We ran r²SCAN on PtAuGa2 (space group Pmc21) and found that its dNN(Pt–Ga) is 2.50 angstrom and its dNN(Au–Ga) is 2.60 angstrom. When RuZn3 (space group I4/mmm) is calculated with r²SCAN, the unscreened Drude ħω_p is 4.83 eV, the lowest unscreened intraband plasma energy over electric-field directions is 4.38 eV, the energy of the lowest plasmon mode is 15.55 eV, the solar absorptance at zero transmittance is 49 %, the fraction of daylight transmitted by a 10-nm-thick film is 30 % and the width of the hyperbolic region is 0.00 eV. When TaNi9Ga2 (space group P4/mmm) is calculated with r²SCAN, the unscreened Drude ħω_p is 2.51 eV, the lowest unscreened intraband plasma energy over electric-field directions is 2.23 eV, the energy of the lowest plasmon mode is 17.62 eV, the −ε1/ε2 at 633 nm is 0.43, the solar absorptance at zero transmittance is 35 % and the fraction of daylight transmitted by a 10-nm-thick film is 19 %. When a Si substitutional on B in BiSc(BO3)2 (space group R-3) (optimal growth conditions for forming the defect) is calculated with r2SCAN with HSE06 band edges, the defect formation energy E^f for a mid-gap Fermi level is 2.52 eV.